compound & space group & functional & L* & redness (a*) & b* (CIELAB color) & C*ab \\
\hline
Sc₆Pd₅Sb & Cmmm & r2SCAN meta-GGA & 68 & 7 & 13 & 15 \\
Nb₆IrSn & Pm-3 & r2SCAN meta-GGA & 84 & -1 & 2 & 2 \\
BaEuPBr & R3m & r2SCAN+rVV10 & 54 & 0.00 & -3 & 3 \\
La₈Al₂Ge & C2/m & r2SCAN meta-GGA & 83 & 0.00 & 1 & 1 \\